{"formula": "thorium oxytelluride", "sg": "#129", "xc": "r2SCAN+rVV10", "energy above hull [meV/atom]": 0.0, "cohesive energy [eV/atom]": 6.84, "density [g/cm³]": 9.58, "formation energy with spin-orbit coupling [eV/atom]": -2.929, "experiment": "density = 9.72 g/cm³ (PbFCl type, X-ray density, X-ray diffraction)"}
{"formula": "Rh2CuSn2", "sg": "#51", "xc": "r²SCAN", "states at the Fermi level [per eV per atom]": 0.44}
{"formula": "BiI3 on MoSe2", "xc": "HSE06 with r2SCAN's spin-orbit shift", "calculated lower sheet's gap [eV]": 1.79, "calculated upper sheet's gap [eV]": 2.16}
{"formula": "Co3AuAl4", "sg": "P4/mmm", "xc": "r²SCAN", "reflectance (450 nm) [%]": 45, "reflectance (550 nm) [%]": 41, "reflectance (633 nm) [%]": 36, "reflectance (650 nm) [%]": 36}
{"formula": "Rb3AcPu2O9", "sg": "C2", "xc": "r2SCAN+U", "energy of formation [eV/atom]": -2.7}
{"formula": "BaIrIn6", "sg": "#123", "xc": "r²SCAN", "bulk modulus [GPa]": 61}
{"formula": "SrCuAlSi2", "sg": "I-4m2", "xc": "r²SCAN", "field gradient Vzz (Si) [×10²¹ V/m²]": 2.69, "field gradient's asymmetry (Si)": 0.27}
{"formula": "orthorhombic lanthanum scandate", "sg": "#62", "xc": "r²SCAN", "energy of formation [eV/atom]": -3.8}
{"formula": "NaCa2PO", "sg": "#123", "xc": "PET-OMAD-S+D3(BJ) (machine-learned potential)", "lowest optical phonon at the zone centre (negative if imaginary) [cm⁻¹]": 89.45}
{"formula": "Hf6CrSn2", "sg": "#189", "case": "+3.6% (10-10) biaxial strain", "xc": "MS1", "volume [Å³/atom]": 21}
{"formula": "LuNi7O12", "sg": "#204", "xc": "r2SCAN+U", "permittivity at 633 nm (ε1)": 1.5, "permittivity at 633 nm (ε2)": 6.2}
{"formula": "Y2B4C", "sg": "Immm", "xc": "r²SCAN", "nearest neighbours (B–C) [Å]": 1.49, "nearest neighbours (B–B) [Å]": 1.76, "nearest neighbours (Y–C) [Å]": 2.41}
{"formula": "PdCuAuZn", "sg": "F-43m", "xc": "r²SCAN", "electrons per atom (filled shells, Pd 4d)": 9.6, "band centre from the Fermi level (filled shells, Pd 4d) [eV]": -2.98, "electrons per atom (filled shells, Cu 3d)": 9.8, "band centre from the Fermi level (filled shells, Cu 3d) [eV]": -2.53, "electrons per atom (filled shells, Au 5d)": 9.8, "band centre from the Fermi level (filled shells, Au 5d) [eV]": -5.11}
{"formula": "MgPd6Bi", "sg": "#123", "xc": "PBEsol+SOC", "plasma energy (a) [eV]": 3.6, "plasma energy (c) [eV]": 3.4}
{"formula": "ZrAlNi6", "sg": "#123", "xc": "AM05", "remark": "doubtful: it includes the strain energy of another functional's geometry", "energy of formation [eV/atom]": -0.5}
{"formula": "MgV8O20", "sg": "#6", "xc": "r2SCAN+U+rVV10", "elastic constant (C44) [GPa]": 33.5, "elastic constant (C55) [GPa]": 23.8, "elastic constant (C66) [GPa]": 48.1, "elastic constant (C15) [GPa]": 3.1, "elastic constant (C25) [GPa]": 5.8, "elastic constant (C35) [GPa]": 6.9}
{"formula": "TlLuTe2", "sg": "#166", "case": "n-type carriers", "xc": "r2SCAN+SOC", "remark": "The undoped crystal's own electrons and holes change the coefficient by 10 μV/K or more up to 10¹⁸ per cm³ at 600 K and up to 10¹⁹ at 900 K, and the second set's often at heavier doping and lower temperature too. Those values hang on the gap, and on giving electrons and holes the same relaxation time. r2SCAN usually makes a gap too narrow. HSE06 gives these bands a gap of 0.79 eV", "Seebeck coefficient at 900 K (doping 1e+18 per cm³) [μV/K]": -40, "Seebeck coefficient at 900 K (doping 1e+19 per cm³) [μV/K]": -470, "Seebeck coefficient at 900 K (doping 1e+20 per cm³) [μV/K]": -330, "Seebeck coefficient at 900 K (doping 1e+21 per cm³) [μV/K]": -146}
{"formula": "Ti5Pd5Cu2", "sg": "C2/m", "xc": "r²SCAN", "electrons per atom (filled shells, Ti 3d)": 2.8, "band centre from the Fermi level (filled shells, Ti 3d) [eV]": -1.91, "electrons per atom (filled shells, Pd 4d)": 9.2, "band centre from the Fermi level (filled shells, Pd 4d) [eV]": -3.89, "electrons per atom (filled shells, Cu 3d)": 9.7, "band centre from the Fermi level (filled shells, Cu 3d) [eV]": -3.00}
{"formula": "Cs3Pr3NpS8", "sg": "#166", "xc": "r2SCAN+rVV10", "remark": "4f levels left out", "energy above hull [meV/atom]": 10, "density [g/cm³]": 4.42, "net moment without 4f moments [μB per formula unit]": 0.00}
{"formula": "amorphous SnO2–In2O3–GeO2 (58.8 mol% SnO2, 17.6 mol% In2O3, 23.5 mol% GeO2)", "xc": "r2SCAN+rVV10", "remark": "a learned potential made the glass", "electronic dielectric constant": 4.11, "static dielectric constant": 14.4}
{"formula": "Pd3S2", "sg": "#155", "xc": "r²SCAN", "states at the Fermi level per eV per atom of its element (Pd 4d)": 0.34, "states at the Fermi level per eV per atom of its element (S 3p)": 0.30}
{"formula": "Rb2Ag2SeTe", "sg": "P-6m2", "case": "-2% biaxial strain in the (10-10) plane", "xc": "PBEsol", "calculated band gap [eV]": 0.0}
{"formula": "beta-tin monoselenide", "sg": "#63", "xc": "r2SCAN+SOC", "remark": "The undoped crystal's own electrons and holes change the coefficient by 10 μV/K or more up to 10¹⁸ per cm³ at 600 K and up to 10¹⁹ at 900 K, and the second set's often at heavier doping and lower temperature too. Those values hang on the gap, and on giving electrons and holes the same relaxation time. r2SCAN usually makes a gap too narrow. HSE06 gives these bands a gap of 0.45 eV", "undoped Seebeck coefficient (c, 300 K) [μV/K]": 542, "undoped Seebeck coefficient (c, 600 K) [μV/K]": 384, "undoped Seebeck coefficient (c, 900 K) [μV/K]": 315}
{"formula": "ordered SnTe0.5Se0.25S0.25", "sg": "#10", "xc": "r2SCAN+rVV10", "states at the Fermi level [per eV per atom]": 0.004}